1. Ca2OsO6 (P42/mnm): DFT (r2SCAN) mean Bader basin volume (Ca) 12.0 Å³, mean Bader basin volume (Os) 8.8 Å³, mean Bader basin volume (O) 15.1 Å³
2. Sn₃Li₇ (#11): DFT (r2SCAN) mean Bader basin volume (Li) 4.0 Å³, mean Bader basin volume (Sn) 51.3 Å³
3. Rh₂KAs₂ (#139): DFT (r2SCAN) mean Bader basin volume (K) 20.6 Å³, mean Bader basin volume (Rh) 18.6 Å³, mean Bader basin volume (As) 24.7 Å³
4. GaRu₃La₃ (#63): DFT (r2SCAN) mean Bader basin volume (La) 22.5 Å³, mean Bader basin volume (Ru) 23.6 Å³, mean Bader basin volume (Ga) 18.2 Å³
5. Cu₂SiO₃ (#44): DFT (r2SCAN) mean Bader basin volume (Cu) 12.2 Å³, mean Bader basin volume (Si) 2.9 Å³, mean Bader basin volume (O) 13.1 Å³
6. In₅CdLa₂ (#139): DFT (r2SCAN) mean Bader basin volume (La) 23.8 Å³, mean Bader basin volume (Cd) 26.0 Å³, mean Bader basin volume (In) 28.2 Å³
7. Tl2PmTbSe4 (P2/m): r²SCAN+rVV10 mean Bader basin volume (Tl) 30.7 Å³, mean Bader basin volume (Pm) 19.2 Å³, mean Bader basin volume (Tb) 17.2 Å³, mean Bader basin volume (Se) 34.1 Å³
8. Cu₃NaTe₂ (#166): DFT (r2SCAN) mean Bader basin volume (Na) 10.0 Å³, mean Bader basin volume (Cu) 12.8 Å³, mean Bader basin volume (Te) 37.6 Å³